DFT results

AmCsPS₄ in P2₁/m was studied in r2SCAN+rVV10, where its mean electron mass equals 0.67 electron masses.
ZnSr₂F₆ in P2₁/c was studied in DFT (r2SCAN), where its mean electron mass equals 0.55 electron masses.
PdSrF₆ in Fm3̄m was studied in DFT (r2SCAN) (remark: doubtful), where its mean electron mass equals 1.76 electron masses.
Within r2SCAN+rVV10, TiMg₆Se₈ in Fm3̄m is found to have a mean electron mass of 1.20 electron masses.
AlGaBAs₃ in P3m1 was studied in DFT (r2SCAN), where its mean electron mass equals 0.12 electron masses.
CdSbAt in P2₁/m was studied in r2SCAN+rVV10, where its mean electron mass equals 0.16 electron masses.
CaCdSi2O6 in P-1 was studied in DFT (r2SCAN), where its mean electron mass equals 0.49 electron masses.
Ti₃Am₂K₂O₁₀ in Fmm2 was studied in DFT (r2SCAN), where its mean electron mass equals 7.10 electron masses.
BN in Fmm2 was studied in r2SCAN+rVV10, where its mean electron mass equals 0.47 electron masses.
Within r2SCAN+rVV10, InZn₂AgTe₄ in I4̄2m is found to have a mean electron mass of 0.10 electron masses.
CsGeICl₂ in Cm was studied in r2SCAN+rVV10, where its mean electron mass equals 0.15 electron masses.
Within r2SCAN+rVV10, SnThNa₂Te₄ in P2/m is found to have a mean electron mass of 0.78 electron masses.
Fe₂LiNaSi₄O₁₂ in C2 was studied in r2SCAN+U, where its mean electron mass equals 40.00 electron masses.
AlAgClBr₃ in P1 was studied in DFT (r2SCAN), where its mean electron mass equals 0.41 electron masses.
ZnAg₂SiS₂TeSe in Cm was studied in hybrid DFT (HSE06), where its mean electron mass equals 0.18 electron masses.
Hg2Ni2SF6 in Fd-3m was studied in r2SCAN+U, where its mean electron mass equals 0.45 electron masses.